r²SCAN run on Y₂IrCu₂ in C2/c, no. 15 finished: absorption cross section per unit volume of a small sphere in water from 400 to 700 nm = 15 μm²/μm³, absorption cross section per unit volume of a small sphere in water from 700 to 1350 nm = 6.1 μm²/μm³
r²SCAN run on ordered BaMg₀.₅Zn₁.₅Ga₂ in P4̄m2, no. 115 finished: absorption cross section per unit volume of a small sphere in water from 400 to 700 nm = 17 μm²/μm³, absorption cross section per unit volume of a small sphere in water from 700 to 1350 nm = 6.8 μm²/μm³
r²SCAN+U run on BiMnCr2O8 in Cmmm finished: absorption cross section per unit volume of a small sphere in water from 400 to 700 nm = 6.5 μm²/μm³, absorption cross section per unit volume of a small sphere in water from 700 to 1350 nm = 2.8 μm²/μm³
r²SCAN+rVV10 run on PtAuInTe3 in Cmcm finished: absorption cross section per unit volume of a small sphere in water from 400 to 700 nm = 14 μm²/μm³, absorption cross section per unit volume of a small sphere in water from 700 to 1350 nm = 3.7 μm²/μm³
r²SCAN run on NiCuZn2 in Cmmm finished: absorption cross section per unit volume of a small sphere in water from 400 to 700 nm = 20 μm²/μm³, absorption cross section per unit volume of a small sphere in water from 700 to 1350 nm = 4.3 μm²/μm³
r²SCAN run on La₆CoSn₂ in Fm3̄m, no. 225 finished: absorption cross section per unit volume of a small sphere in water from 400 to 700 nm = 14 μm²/μm³, absorption cross section per unit volume of a small sphere in water from 700 to 1350 nm = 6.1 μm²/μm³
r²SCAN run on Pt₃Zn₈ in C2/m, no. 12 finished: absorption cross section per unit volume of a small sphere in water from 400 to 700 nm = 16 μm²/μm³, absorption cross section per unit volume of a small sphere in water from 700 to 1350 nm = 4.5 μm²/μm³
r²SCAN run on Hf₆NiSb₂ in P6̄2m, no. 189 finished: absorption cross section per unit volume of a small sphere in water from 400 to 700 nm = 15 μm²/μm³, absorption cross section per unit volume of a small sphere in water from 700 to 1350 nm = 4.5 μm²/μm³
r²SCAN+rVV10 run on Y₄ScTe₅ in I4/m, no. 87 finished: absorption cross section per unit volume of a small sphere in water from 400 to 700 nm = 26 μm²/μm³, absorption cross section per unit volume of a small sphere in water from 700 to 1350 nm = 17 μm²/μm³
r²SCAN run on YMg₂Zn in F4̄3m, no. 216 finished: absorption cross section per unit volume of a small sphere in water from 400 to 700 nm = 13 μm²/μm³, absorption cross section per unit volume of a small sphere in water from 700 to 1350 nm = 5.7 μm²/μm³
r²SCAN run on Zr₃Ni₄Ge₂Si₂ in Immm, no. 71 finished: absorption cross section per unit volume of a small sphere in water from 400 to 700 nm = 12 μm²/μm³, absorption cross section per unit volume of a small sphere in water from 700 to 1350 nm = 4.5 μm²/μm³
r²SCAN run on mertieite-II (Pd₈Sb₃) finished: absorption cross section per unit volume of a small sphere in water from 400 to 700 nm = 22 μm²/μm³, absorption cross section per unit volume of a small sphere in water from 700 to 1350 nm = 4.9 μm²/μm³